Be<sub>2</sub>SrAs<sub>2</sub> (I4/mmm) was studied in r²SCAN, where its magnetic moment equals 0.00 μB/formula unit.
Within r2SCANh, In<sub>7</sub>Cu<sub>8</sub>BiSe<sub>8</sub>S<sub>8</sub> (C2) is found to have a magnetic moment of 0.00 μB/formula unit.
Within r2SCAN+rVV10, Nb<sub>2</sub>CaO<sub>6</sub> (Aea2) is found to have a magnetic moment of 0.00 μB/formula unit.
Within r2SCAN+rVV10, HgIn2SeS3 (Imm2) is found to have a magnetic moment of 0.00 μB/formula unit.
Within r²SCAN, CrNiPt (Imm2) is found to have a magnetic moment of 0.00 μB/formula unit.
Ga<sub>2</sub>O<sub>3</sub> (Cmc2<sub>1</sub>) was studied in r²SCAN, where its magnetic moment equals 0.00 μB/formula unit.
ErCuSb2 (P4/nmm) was studied in r²SCAN (remark: 4f moments left out), where its magnetic moment equals 0.00 μB/formula unit.
Al<sub>4</sub>NiCo<sub>3</sub> (Im-3m) was studied in GGA-PBE (remark: another spin order may be lower), where its magnetic moment equals 0.67 μB/formula unit.
MoCa<sub>6</sub>TeO<sub>12</sub> (R-3) was studied in r²SCAN, where its magnetic moment equals 0.00 μB/formula unit.
Within HLE17, RePbF<sub>6</sub> (R-3) (remark: another spin order may be lower) is found to have a magnetic moment of 3.00 μB/formula unit.
Within r²SCAN, Pd<sub>2</sub>PtFe<sub>2</sub>Mn (P2/m) (remark: not the ground state) is found to have a magnetic moment of 11.21 μB/formula unit.
Within PBEsol+SOC, VNbSe<sub>4</sub> (Pm) (remark: another spin order may be lower) is found to have a magnetic moment of 1.60 μB/formula unit.
MgFeMo2O8 (P2/c) was studied in r2SCAN+U (remark: the magnetic order is undecided), where its magnetic moment equals 4.00 μB/formula unit.
Within r2SCAN+rVV10, Fe5AgSe2 (Cmcm) is found to have a magnetic moment of 0.00 μB/formula unit.
Within r²SCAN, Ti3Mn2Ir (P4/mmm) is found to have a magnetic moment of 0.69 μB/formula unit.
Within HSE06, NiIr<sub>2</sub>Co<sub>2</sub> (Cm) (remark: another spin order may be lower) is found to have a magnetic moment of 6.45 μB/formula unit.
Mn<sub>5</sub>Rb<sub>2</sub>As<sub>4</sub> (Cmcm) was studied in GGA-PBE, where its magnetic moment equals 0.00 μB/formula unit.
Os<sub>2</sub>GdSi<sub>2</sub> (I4/mmm) was studied in GGA-PBE, where its magnetic moment equals 7.08 μB/formula unit.
ZnCo<sub>6</sub>Ti<sub>5</sub> (Immm) was studied in r²SCAN, where its magnetic moment equals 4.00 μB/formula unit.
Zn<sub>3</sub>Pd<sub>2</sub>Ba (Cmcm) was studied in r²SCAN, where its magnetic moment equals 0.00 μB/formula unit.
Sn<sub>23</sub>Bi<sub>2</sub>Sr<sub>7</sub>O<sub>32</sub> (P1) was studied in r²SCAN, where its magnetic moment equals 0.00 μB/formula unit.
uvarovite garnet Cr<sub>2</sub>Ca<sub>3</sub>Si<sub>3</sub>O<sub>12</sub> was studied in r2SCAN+U, where its magnetic moment equals 0.00 μB/formula unit.
Within r²SCAN, Be<sub>16</sub>Co<sub>6</sub>V (Fd-3m) (remark: the magnetic order is undecided) is found to have a magnetic moment of 5.94 μB/formula unit.
RbHf<sub>6</sub>C<sub>2</sub>N<sub>4</sub>F<sub>21</sub> (C2/m) was studied in r2SCANh, where its magnetic moment equals 0.00 μB/formula unit.